{"compound": "Zr2TiMo9", "space_group": "Immm", "method": "HSE", "volume of the conventional unit cell [Å³]": 390.6, "number of formula units Z": 2}
{"compound": "GaAl6As7", "space_group": "R3m", "method": "GGA-PBEsol", "cell volume V (hexagonal axes) [Å³]": 958.4, "number of atoms in the cell": 42, "volume per atom [Å³]": 22.82}